First-principles data

With HSE, we obtain for NbZnNO [No. 129] a volume of the conventional unit cell (Z = 2) of 86.14 Å³.

Calculations on LaYO₄ [No. 8] with HSE yield a unit cell volume of 168.6 Å³ and a number of formula units Z of 2.

With TPSS, we obtain for Al₂GaN₃ [No. 139] a cell volume V of 105.6 Å³ and a number of formula units Z of 2.

With PET-MAD-S 1.6 (machine-learned potential), we obtain for Ag₃Ge [No. 59] a unit cell volume (Z = 2) of 138.6 Å³.